HSE06 run on CdO [Fm-3m], +1.6% biaxial strain in the (001) plane finished: lowest zone-center optical phonon frequency (negative if imaginary) = 203.3 cm⁻¹
GGA-PBEsol run on Os4Al3Si [P4/mmm] finished: lowest zone-center optical phonon frequency (negative if imaginary) = 72.31 cm⁻¹
HSE06 run on Pb₂Mg₂SSe₃ [#156], same cell size and shape as Mg₂Cd₂SSe₃ finished: lowest zone-center optical phonon frequency (negative if imaginary) = -36.91 cm⁻¹
MACE-MPA-0 (machine-learned potential) run on AlGaInP₃ [#156] finished: lowest zone-center optical phonon frequency (negative if imaginary) = 61.01 cm⁻¹
GGA-PBEsol run on ZnHgSSe [#160], -1.5% biaxial strain parallel to (0001), zero out-of-plane strain finished: lowest zone-center optical phonon frequency (negative if imaginary) = 18.78 cm⁻¹
r²SCAN+D3(BJ) run on H₂InCl₅ [#1], same cell size and shape as H₂GaCl₅ finished: lowest zone-center optical phonon frequency (negative if imaginary) = 52.52 cm⁻¹
GGA-PBEsol run on PbSi₃Ge₄ [#160] finished: lowest zone-center optical phonon frequency (negative if imaginary) = 31.24 cm⁻¹
GGA-PBEsol run on KLuO2 [P63/mmc], on the lattice of KYO2 finished: lowest zone-center optical phonon frequency (negative if imaginary) = 37.60 cm⁻¹, average high-frequency dielectric constant = 3.724, mean long-wavelength refractive index = 1.930, Δn (ne − no) = -0.169
GGA-PBEsol run on tetragonal CoRh₂Sb finished: lowest zone-center optical phonon frequency (negative if imaginary) = 121.3 cm⁻¹
GGA-PBEsol run on Re₄S₄Te₃Se [#160] finished: lowest zone-center optical phonon frequency (negative if imaginary) = 86.77 cm⁻¹
SevenNet-l3i5 (machine-learned potential) run on PbSn₂Si [#187] (remark: doubtful: it relaxed to a cell whose proportions differ from the given one's by over 8%) finished: lowest zone-center optical phonon frequency (negative if imaginary) = 17.98 cm⁻¹
r²SCAN run on Zr₂V [#191] finished: lowest zone-center optical phonon frequency (negative if imaginary) = 62.52 cm⁻¹